DFT results

RhPbS in P21/c was studied in SCAN, where its unit cell volume (Z = 4) equals 234.9 Å³.

Within DFT (r2SCAN), monoclinic SbNb<sub>2</sub>VO<sub>10</sub> in Pm is found to have a volume of the conventional unit cell (Z = 1) of 184.0 Å³.

Within DFT (r2SCAN), LaSc2Ge3 in Cmcm is found to have a unit cell volume (24 atoms) of 520.6 Å³.

Co9AgSn2 in P-3m1 was studied in DFT-PBEsol, where its unit cell volume (12 atoms) equals 149.0 Å³.

Within DFT (LDA), monoclinic Ge<sub>4</sub>S<sub>2</sub>SeTe in Pm is found to have a unit-cell volume of 170.2 Å³, a number of formula units Z of 1 and a volume per atom of 21.28 Å³.

o-Ni<sub>4</sub>B<sub>3</sub> was studied in DFT (r2SCAN), where its unit cell volume (Z = 4) equals 229.9 Å³.

Within DFT (r2SCAN), monoclinic Tl<sub>2</sub>SnPbTe<sub>3</sub> in Cm is found to have a cell volume (14 atoms) of 505.6 Å³.

Within DFT (r2SCAN), orthorhombic Ca<sub>6</sub>Ag<sub>2</sub>In in Immm is found to have a unit-cell volume of 1134 Å³, a number of formula units Z of 4 and a volume per atom of 31.49 Å³.

rhombohedral PbCdSiTe<sub>4</sub> in R3m was studied in DFT-PBEsol, where its volume of the conventional unit cell (hexagonal axes) equals 587.1 Å³ and its number of formula units Z equals 3.

tetragonal Fe<sub>9</sub>Co<sub>2</sub>Pt in P4/mmm was studied in DFT-PBEsol, where its conventional cell volume (Z = 1) equals 138.1 Å³ and its volume per atom equals 11.51 Å³.

Within MACE-MPA-0 (machine-learned potential), tetragonal Ta<sub>4</sub>V<sub>4</sub>Fe<sub>3</sub>Co in P4/nbm is found to have a volume of the conventional unit cell of 338.6 Å³ and a number of formula units Z of 2.

Within DFT (r2SCAN), La4Al5Br2 in Cmmm is found to have a cell volume of 1232 Å³ and a number of atoms in the cell of 44.

CuAu-ordered CuInSe<sub>2</sub> was studied in DFT (r2SCAN), where its cell volume (Z = 1) equals 98.35 Å³.

Within hybrid DFT (HSE06), monoclinic VTaNbC<sub>3</sub> in C2 is found to have a cell volume V of 124.1 Å³ and a number of formula units Z of 2.

Sn2AsI2 in P-3m1 was studied in r2SCAN+rVV10, where its unit cell volume equals 160.9 Å³, its number of formula units Z equals 1 and its volume per atom equals 32.17 Å³.

Within bond-order (force field), zinc-blende CdTe in F-43m is found to have a unit cell volume of 272.7 Å³ and a number of formula units Z of 4.